Computed values

Mg2ZrO4 in Imma was studied in MACE-MPA-0 (machine-learned potential), where its unit cell volume equals 342.3 Å³, its number of atoms in the cell equals 28 and its volume per atom equals 12.22 Å³.
Within DFT (r2SCAN), HfZr2C2 in C2/c is found to have a volume of the conventional unit cell (Z = 4) of 309.6 Å³.
ZnGeO3 in C2/m was studied in rigid-ion Morse (force field), where its cell volume equals 211.3 Å³ and its number of formula units Z equals 4.
Within MACE-MPA-0 (machine-learned potential), In3GaAs4 in R-3m is found to have a unit cell volume (hexagonal axes) of 535.1 Å³, a number of formula units Z of 3 and a volume per atom of 22.30 Å³.
Within DFT (r2SCAN), Y2InP in R-3m is found to have a cell volume V (hexagonal axes, 12 atoms) of 315.7 Å³.
Within DFT (r2SCAN), MgB4 in Pnma is found to have a unit cell volume (20 atoms) of 177.6 Å³ and a volume per atom of 8.880 Å³.
ZnGa2SiAs2P2 in Fmm2 was studied in HISS, where its unit cell volume (Z = 4) equals 658.9 Å³.
Within PET-OMat-S (machine-learned potential), ZnPt2Si2 in C2/m is found to have a cell volume V (Z = 2) of 163.9 Å³.
Within DFT-PBEsol, CaAl2Si2-type BaMg2As2 is found to have a cell volume V of 132.4 Å³ and a number of formula units Z of 1.
Cr18Si5O33(CH3)5(BO3) in P3 was studied in r2SCAN+U+rVV10, where its unit cell volume (80 atoms) equals 842.4 Å³.
Nb2VN3 in P-3m1 was studied in DFT-PBEsol, where its unit cell volume (Z = 1) equals 59.00 Å³.
Cd3Mg3S4Se2 in P3m1 was studied in MACE-MPA-0 (machine-learned potential), where its volume of the conventional unit cell (12 atoms) equals 312.9 Å³.